Calculated properties

* monoclinic Y2ZnSi2 [C2/m, monoclinic]: DFT-r2SCAN hull distance 61 meV/atom, atomization energy per atom 4.55 eV/atom, DOS at E_F 0.54 per eV per atom, bare electronic specific heat coefficient γ 6.40 mJ/(mol K²), ρ_calc 4.86 g cm⁻³
* cubic LaNi4Bi12 [Im-3, cubic]: r2SCAN+rVV10 hull distance 32 meV/atom, atomization energy per atom 3.33 eV/atom, DOS at E_F 0.62 per eV per atom, bare electronic specific heat coefficient γ 24.8 mJ/(mol K²), ρ_calc 10.75 g cm⁻³, formation energy per atom including spin-orbit coupling -0.090 eV/atom
* Ca4AgAu2 [Cm]: DFT-r2SCAN hull distance 47 meV/atom, atomization energy per atom 3.15 eV/atom, DOS at E_F 0.56 per eV per atom, bare electronic specific heat coefficient γ 9.24 mJ/(mol K²), ρ_calc 5.47 g cm⁻³, formation energy per atom including spin-orbit coupling -0.583 eV/atom
* tetragonal Y5Bi4S [I4/m, tetragonal]: r2SCAN+rVV10 hull distance 54 meV/atom, atomization energy per atom 4.82 eV/atom, DOS at E_F 0.24 per eV per atom, bare electronic specific heat coefficient γ 5.6 mJ/(mol K²), ρ_calc 7.48 g cm⁻³, formation energy per atom including spin-orbit coupling -1.303 eV/atom
* monoclinic Ca2LaNi4In2 [C2/m, monoclinic]: DFT-r2SCAN hull distance 95 meV/atom, atomization energy per atom 3.80 eV/atom, DOS at E_F 0.61 per eV per atom, bare electronic specific heat coefficient γ 12.96 mJ/(mol K²), ρ_calc 6.16 g cm⁻³
* cubic SrNiZn3 [Pm-3m, cubic]: DFT-r2SCAN hull distance 58 meV/atom, atomization energy per atom 2.38 eV/atom, DOS at E_F 0.33 per eV per atom, bare electronic specific heat coefficient γ 3.90 mJ/(mol K²), ρ_calc 5.74 g cm⁻³
* monoclinic Ti2Ta3Si4 [P21/c, monoclinic]: DFT-r2SCAN hull distance 23 meV/atom, atomization energy per atom 6.46 eV/atom, DOS at E_F 0.36 per eV per atom, bare electronic specific heat coefficient γ 7.56 mJ/(mol K²), ρ_calc 8.89 g cm⁻³, formation energy per atom including spin-orbit coupling -0.694 eV/atom
* La2MgPd3Sb4 [P-4m2]: DFT-r2SCAN hull distance 75 meV/atom, atomization energy per atom 4.12 eV/atom, DOS at E_F 0.28 per eV per atom, bare electronic specific heat coefficient γ 6.7 mJ/(mol K²), ρ_calc 7.76 g cm⁻³, formation energy per atom including spin-orbit coupling -0.906 eV/atom